Simulation summary

r2SCAN+rVV10 run on C32H20N4 in No. 2 finished: energy above hull (E_hull) = 234 meV per atom, cohesive energy E_c = 5.50 eV per atom, D_calc = 1.39 g/cm^3
r2SCAN meta-GGA run on WRhB in No. 63 finished: C11 = 386 GPa, C12 = 260 GPa, C13 = 300 GPa, C22 = 481 GPa, C23 = 176 GPa, C33 = 488 GPa
r2SCAN+rVV10 run on CaSiSeO6 in No. 149 finished: E_form = -2.16 eV per atom
Stillinger-Weber (force field) run on ZnHgSe2 in P3m1 finished: lowest ω_opt(Γ) (< 0 if imaginary) = 34.89 cm^-1
r2SCAN meta-GGA run on Ag3CuF6 in P21/c finished: energy above hull (E_hull) = 0.0 meV per atom, cohesive energy E_c = 3.22 eV per atom, D_calc = 6.21 g/cm^3
r2SCAN+U run on MnNbVO6 in No. 8 finished: Mn-site V_zz = -5.91 ×10²¹ V/m², quadrupole asymmetry parameter for manganese = 0.95, Mn quadrupolar coupling magnitude = 47.2 MHz, Mn NQR frequency ν_NQR (highest line) = 12.6 MHz, Nb-site V_zz = 7.27 ×10²¹ V/m², quadrupole asymmetry parameter for niobium = 0.05
r2SCAN meta-GGA run on TiPd5Cu4 in No. 123 (remark: elastically unstable) finished: D_calc = 10.1 g/cm^3
r2SCAN+rVV10 run on C16H14MnN8 in No. 14 finished: highest spin moment in any atom-centred sphere = 4.18 μ_B, energy of the lowest competing magnetic order relative to the lowest altermagnetic order = -1.9 meV per magnetic atom
r2SCAN meta-GGA run on La2AgAu3Si4 in No. 115 finished: DOS at E_F with SOC = 0.29 per eV per atom
MACE-MPA-0 (machine-learned potential) run on TiN in No. 194, started as NiAs type finished: energy difference ΔE vs. the rock salt (B1) structure = 253.3 meV per atom
r2SCAN meta-GGA run on BaBi2O5(021) surface in No. 63, terminated by O over O and Bi finished: E_surf = 0.53 J m⁻²
r2SCAN+D3(BJ) run on ordered MoS0.5Se1.5 in No. 156, -1.5% biaxial strain in the (0001) plane finished: average volume per atom = 19.3 Å3/atom
r2SCAN meta-GGA run on Ti3O3N2 in No. 36, at 300 K finished: phonon frequency below which 50% of the heat is carried for a grain size of 100 nm = 107 cm^-1, phonon frequency below which 90% of the heat is carried for a grain size of 100 nm = 322 cm^-1
r2SCAN meta-GGA run on Ca2NbO3N in No. 36 finished: averaged Ca self-IFC = 141 N/m, averaged Nb self-IFC = 523 N/m, averaged O self-IFC = 172 N/m, averaged N self-IFC = 273 N/m
r2SCAN meta-GGA run on Sr2Pt6GeP in No. 59 finished: DOS at E_F with SOC = 0.43 per eV per atom
r2SCAN+rVV10 run on C8H10N4OS2 in No. 4 finished: C11 = 16.3 GPa, C12 = 9.0 GPa, C13 = 10.4 GPa, C22 = 19.6 GPa, C23 = 10.7 GPa, C33 = 31.2 GPa